Calculated properties

We ran r²SCAN on platinum silicide (#166) and found that its states at the Fermi level per eV per atom of its element (Pt 5d) is 0.16 and its states at the Fermi level per eV per atom of its element (Si 3p) is 0.26. When the (110) surface of Pb6S5Te (#10) (11.0 Å film) is calculated with HSE, the theoretical smallest direct gap is 1.345 eV.